Crystal; Space group; Functional; Remark; Result
CuSn with Ag substituted for 2 of the 10 Cu atoms and Zn for 2 of the 10 Sn atoms; -; DFT-r2SCAN; it fails the test of stability; "relative volume change upon formation from the pure elements -1.37 %; formation enthalpy 0.0056 eV/atom; energy relative to competing phases 0.0626 eV/atom"
ordered Ni2BiSbAs1.5P0.5; #1; PBEsol+DMFT; -; Sommerfeld parameter γ 5.148 mJ/(mol K²)
KErS2; #166; r²SCAN+rVV10; -; "phonon contribution to the entropy (T = 50 K) 12.8 J/(mol K); phonon contribution to the entropy (T = 100 K) 42.8 J/(mol K); phonon contribution to the entropy (T = 200 K) 94.8 J/(mol K); phonon contribution to the entropy (T = 298 K) 130.8 J/(mol K); phonon contribution to the entropy (T = 600 K) 198.0 J/(mol K); phonon contribution to the entropy (T = 1000 K) 248.4 J/(mol K)"
Al2MoSe4; #148; PET-MAD, harmonic, at constant volume, on a structure that the potential relaxed and DFT didn't; -; harmonic phonon heat capacity at 298 K calculated with a machine-learned potential 158.9 J/(mol K)
Pt2CuIn; P4/mmm; DFT-r2SCAN; -; "phonon contribution to the entropy (T = 50 K) 21.2 J/(mol K); phonon contribution to the entropy (T = 100 K) 62.8 J/(mol K); phonon contribution to the entropy (T = 200 K) 122.4 J/(mol K); phonon contribution to the entropy (T = 298 K) 160.0 J/(mol K); phonon contribution to the entropy (T = 600 K) 228.8 J/(mol K); phonon contribution to the entropy (T = 1000 K) 279.2 J/(mol K)"
YScAg2; #123; DFT-r2SCAN; -; "hull distance 8 meV per atom; crystal binding energy relative to isolated atoms 3.76 eV per atom; DOS at E_F 0.64 per eV per atom; γ_band 6.08 mJ/(mol K²); crystal density 6.65 g/cm³"
Hf3V2C4N; #160; PBEsol+DMFT; -; Sommerfeld parameter γ 8.07 mJ/(mol K²)
TmAgSi; #189; DFT-r2SCAN; -; "hull distance 0.0 meV per atom; DOS at E_F 0.13 per eV per atom; γ_band 0.90 mJ/(mol K²); crystal density 8.79 g/cm³"